| Crystal | Symmetry | Case | Theory | Remark | Result |
|---|---|---|---|---|---|
| Pbam Pb3O4(110) on P-3m1 Pd3P2S8(0001) | - | - | r²SCAN+rVV10 with HSE06 band edges | - | barrier height for holes going from the film to the substrate 1.27 eV; barrier height for electrons going from the substrate to the film 0.49 eV |
| Mn3Ti5O16 | Cm | - | HSE06 hybrid DFT | - | calculated bandgap 3.44 eV |
| monoclinic barium disilicate | - | vacancy on the barium sublattice, site 8f at 0.16 0.45 0.44, in the growth that favours it most | r²SCAN with HSE06 band edges | further charges may be stable | formation energy with the Fermi level at midgap 1.63 eV |
| rhombohedral Al₃AgGd₂ | R3̄m, #166 | - | r2SCAN meta-GGA | - | net spin moment 0.00 Bohr magnetons per atom |